Rh4Mg4La3 (Immm) was studied in DFT-r2SCAN, where its partial DOS of La 5d states at E_F per eV and La atom equals 0.57, its partial DOS of La 4f states at E_F per eV and La atom equals 0.063 and its partial DOS of Rh 4d states at E_F per eV and Rh atom equals 0.24.